formula & space group & functional & result \\
\hline
Sr3ZrSn2O9 & P4/mmm & CHGNet 0.3.0 (machine-learned potential) & volume of the unit cell (15 atoms) 213.4 Å³; volume per atom 14.23 Å³ \\
Ca$_2$OS & R$\bar{3}$m & r²SCAN & volume of the unit cell (hexagonal axes, 12 atoms) 218.3 Å³; volume per atom 18.19 Å³ \\
LaAlTe$_2$ & P1 & MACE-MPA-0 (machine-learned potential) & volume of the unit cell 119.1 Å³; number of atoms in the cell 4; volume per atom 29.78 Å³ \\
ZrTiSi$_2$O$_8$ & C222 & r²SCAN+D3(BJ)-ATM & volume of the unit cell 255.3 Å³; number of formula units Z 2 \\